DFT results

DFT (PBEsol) predicts that Ba2IrTaO6 [Fm-3m] has a bulk elastic modulus of 193 GPa. MACE-MPA-0+D3(BJ) (machine-learned potential) predicts that tetragonal CsMg<sub>4</sub>SbBi<sub>2</sub> [P4/mmm] has an elastic modulus C<sub>44</sub> of 14.91 GPa, a polycrystalline Poisson's ratio ν (Hill average) of 0.272, a longitudinal sound velocity v<sub>l</sub> (polycrystalline) of 3.042 km s⁻¹, a S-wave velocity of the polycrystalline material of 1.701 km s⁻¹ and a Debye temperature derived from elastic moduli of 178.0 K. r2SCAN meta-GGA gives monoclinic Hf<sub>4</sub>Ni<sub>2</sub>AsP [Pm] a density of states at the Fermi energy including spin-orbit interaction of 0.52 per eV per atom. r2SCAN meta-GGA predicts that tetragonal Y<sub>2</sub>NiZn<sub>7</sub> [P-4m2] has a reflectivity for light of wavelength 450 nm of 47 %, a reflectivity for light of wavelength 550 nm of 61 %, a reflectivity for light of wavelength 633 nm of 68 % and a reflectivity for light of wavelength 650 nm of 69 %. r2SCAN meta-GGA predicts that tetragonal VMo<sub>8</sub> [I4/mmm] has an average Bader charge of V of 0.73 e and an average Bader charge of Mo of -0.09 e. r2SCAN meta-GGA gives hexagonal UPtGa [P-62m] an EFG V<sub>zz</sub> (Ga) of -3.83 ×10²¹ V/m², a Ga quadrupolar asymmetry parameter η<sub>Q</sub> of 0.75, a magnitude of the Ga quadrupole coupling constant of 15.8 MHz and a position of the highest-frequency peak in the gallium NQR spectrum of 8.61 MHz. HSE06 hybrid DFT gives S on P's site in CaIn2P2 [P63/mmc] (remark: further charges may be stable) a (+1/−1) thermodynamic transition level above the valence band edge of 1.04 eV and a (+1/−1) thermodynamic transition level below the conduction band edge of 0.08 eV. HSE06 hybrid DFT predicts that half-Heusler TmNiSb has an intrinsic σ/τ at 300 K of 0.0023 ×10¹⁸ per Ω m s, an intrinsic σ/τ at 600 K of 0.29 ×10¹⁸ per Ω m s and an intrinsic σ/τ at 900 K of 1.8 ×10¹⁸ per Ω m s. r2SCAN+rVV10 with HSE06 band edges predicts that GdVO<sub>4</sub> (110) with a NaF (100) overlayer (remark: 4f levels left out) has a barrier height for holes going from NaF to GdVO<sub>4</sub> of -1.76 eV and a barrier height for electrons going from GdVO<sub>4</sub> to NaF of 2.61 eV. r2SCAN+rVV10 gives (OF2)(PF5) [Pm] a bulk elastic modulus of 9 GPa. r2SCAN meta-GGA predicts that orthorhombic Zr<sub>3</sub>Pt<sub>4</sub>Si<sub>4</sub> [Immm] has a C11 of 300 GPa, a C12 of 140 GPa, a C13 of 131 GPa, a C22 of 334 GPa, a C23 of 125 GPa and a C33 of 361 GPa. HSE06 hybrid DFT predicts that monoclinic Li<sub>2</sub>GeTe<sub>3</sub> [Cm] (Cm ordering) has a directionally averaged hole effective mass (harmonic mean) of 0.255 m_0.